Computed values

PbIn2HgCl4(0 1 0) (C2/m, No. 12), film thickness 4.3 Å by r2SCAN+SOC (remark: doubtful: it includes the strain energy of another functional's geometry) => surface energy 0.1 J/m²
Si3N4, interstitial Zn diffusion, β-phase, net charge 0 by CCSD(T) embedded in RPA+ (remark: In this method r2SCAN's two structures are level within 0.03 eV, so they probably aren't its own minimum and saddle, and its own barrier may be higher; this method missed its lab check) => [0 0 1] migration barrier 0.02 eV
CdBe2Se2Te (Cmc21, No. 36) by DFT-r2SCAN => static dielectric constant 10
NiHfSi (Pnma, No. 62) by DFT-r2SCAN => pressure shift rate of the highest-frequency vibrational mode 3.5 cm-1/GPa, Grüneisen parameter of the highest-frequency mode 1.57, minimum mode Grüneisen parameter for frequencies at or above 50 cm-1 1.3, K0 183 GPa
PtSi gate on a-Al2O3 by DFT-r2SCAN (remark: a learned potential made the glass) => Φm of the separated electrode 4.866 eV, unrelaxed work of separation 1.491 J/m²
SnNiLa2O6 (P21/c, No. 14), evaluated at temperature T = 300 K by r2SCAN+U => median free path of the heat carriers 56 nm, median group velocity of heat-carrying phonons 2.9 km s⁻¹, median relaxation time τ of the heat carriers 17 ps
Pt4VSi5 (P3m1, No. 156) by DFT-r2SCAN => D(E) averaged from about 0.2 eV below to about 0.2 eV above EF 0.335 states/eV per atom
NpLiKCl6 (P-31c, No. 163) by DFT-HSE06 => theoretical VBM–CBM gap 3.7 eV